Computed values

Crystal & Space group & System & Method & Result \\
\hline
Pb2NbO2(SeO3)2Cl & P21 & - & GGA-PBEsol & ΔEf -1.48 eV atom⁻¹ \\
BaAuSF & Cmme & sulfur monovacancy (V_{S}), growth conditions most conducive to defect formation & r²SCAN with HSE06 band edges & formation energy with the Fermi level at midgap 1.71 eV \\
NH4BF4 & Pnma & - & r²SCAN+rVV10 & average atomic basin volume of nitrogen from Bader analysis 14.0 Å^3; average atomic basin volume of hydrogen from Bader analysis 2.4 Å^3; average atomic basin volume of boron from Bader analysis 1.0 Å^3; average atomic basin volume of fluorine from Bader analysis 14.9 Å^3 \\
half-Heusler GdNiBi & - & - & r²SCAN & first moment of the normalized phonon density of states 117 cm⁻¹; ΘD from the first moment of the phonon DOS 225 K; widest phononic band gap 0 cm⁻¹; zero-point energy 21.8 meV atom⁻¹; constant-volume specific heat (Cv, 298 K) 0.171 J g⁻¹ K⁻¹ \\
Sm2Mn3Sb4S12 & C2/m & - & GGA-PBE & ΔEf -0.78 eV atom⁻¹ \\
Ca4MgSn3 & I4/mcm & - & r²SCAN & net magnetization 0.00 μ_B/atom \\
PuIBrF & R3m & - & r²SCAN+rVV10 & m*_DOS (electrons) 13 m_0; effective DOS Nc (T = 300 K) 1.1e+21 per cm³; energy distance to the next-lowest conduction band with the same spin orientation 0.01 eV; separation between Ec↑ and Ec↓ 1.53 eV; hole eff. mass 10 m_0; DOS effective mass m*_DOS (holes) 5.6 m_0 \\
Zr2Au6Al & C2/m & - & r²SCAN & plasma frequency ωp 3.58 eV; rms electron group velocity at EF 5.83 ×10⁵ m/s; interconnect figure of merit ρλ 23.6 ×10⁻¹⁶ Ω m²; ħω_p,min 3.10 eV; maximum plasma frequency 4.11 eV; ρ × λ (best axis) 17.5 ×10⁻¹⁶ Ω m² \\
Zr6O2N & Pnnm & - & r²SCAN & second-order elastic constant C44 103 GPa; second-order elastic constant C55 93.3 GPa; second-order elastic constant C66 102 GPa \\
WOs9 & P63/mmc & (10-10) surface & r²SCAN & surface formation energy 3.52 J m-2 \\
CuNiF4 & P21/c & (1 0 0) surface, F termination above Ni, from the bulk band edges & r²SCAN+U & surface ionization potential (IP) 7.10 eV \\
Ba3MnTi2O9 & P63mc & at 600 K & r²SCAN+U & size of cubic forces relative to harmonic forces in per cent for classical thermal motion 20; percent 4-phonon contribution to τ⁻¹ of heat-carrying phonons 9; percentage of lattice thermal conductivity from wave-like tunnelling 28 \\
AgSbO(SeO3)2 & Cmcm & (1 0 0) surface, Se termination above O & r²SCAN+rVV10 & surface formation energy 0.32 J m-2 \\
Ba2BiAlS5 & Cmc21 & - & HSE & calculated minimum direct band gap 2.97 eV; calculated electronic band gap Eg with SOC included 2.28 eV; calculated direct gap Eg,dir with spin-orbit coupling included 2.47 eV \\
ZnAgIn & P4/nmm & - & r²SCAN & near-Fermi-level density of states (DOS, window half-width ≈ 0.2 eV) 0.254 states/eV per atom; unscreened plasma energy averaged over polarisation directions 7.287 eV; ab-plane unscreened plasma frequency 7.776 eV; unscreened plasma frequency along c 6.194 eV; bulk resistivity × MFP, directional mean 11.49 10⁻¹⁶ Ω m²; in-plane ρλ product 10.14 10⁻¹⁶ Ω m² \\
Sr3MgPt3 & Cmcm & - & r²SCAN & density of states at the Fermi level with spin-orbit coupling 0.41 per eV per atom \\
ZrTi2Se6 & C2/m & - & r²SCAN+rVV10 & ΔEf -1.37 eV atom⁻¹ \\
AgCuN2 & C2/m & - & GGA-PBEsol & near-Fermi-level density of states (DOS, window half-width ≈ 0.2 eV) 0.526 states/eV per atom; mean carrier speed at the Fermi energy 3.431 10⁵ m/s; unscreened plasma energy averaged over polarisation directions 4.312 eV; bulk resistivity × MFP, directional mean 11.24 10⁻¹⁶ Ω m² \\
Sr3Cd2P4 & C2/m & - & GGA-PBEsol & density ρ 4.703 g/cm3; average nearest-neighbor distance ⟨dNN⟩ 2.678 Å; a-axis lattice constant 15.86 Å; lattice constant b 4.305 Å; c-axis length 6.829 Å; β angle of the conventional unit cell 112.1 degrees \\
C10H14MgN4O8 & P-1 & - & r²SCAN+rVV10 & second-order elastic constant C45 2.6 GPa; second-order elastic constant C46 -4.1 GPa; second-order elastic constant C56 1.2 GPa \\
K2NiNp3O12 & C2/m & - & r²SCAN shifted to the HSE06 gap & refractive index at 589 nm for light polarized along a 2.12; RI (λ = 589 nm, ⊥ ab plane) 2.14; real part of the refractive index for E ∥ b at 589 nm 2.15 \\
C14H18CuMo4N10O13 & P-1 & - & r²SCAN+rVV10 & second-order elastic constant C44 13.7 GPa; second-order elastic constant C55 9.2 GPa; second-order elastic constant C66 15.6 GPa; second-order elastic constant C14 3.1 GPa; second-order elastic constant C15 3.6 GPa; second-order elastic constant C16 8.0 GPa \\
FePd4Au3 & P4/mmm & - & r²SCAN & absorptive part of the interband relative permittivity at 3 eV 11; absorptive part of the interband relative permittivity at 5 eV 4.9 \\
BaInAsO & Pmc21 & - & r²SCAN+rVV10 and r²SCAN & electron Fröhlich coupling constant 0.800; electron polaron binding energy 27 meV; electron effective mass including polaronic renormalisation 0.27 m_0; hole polaron coupling constant (Froehlich alpha) 1.31; hole polaron stabilization energy 43 meV; hole effective mass including the polaron correction 0.76 m_0 \\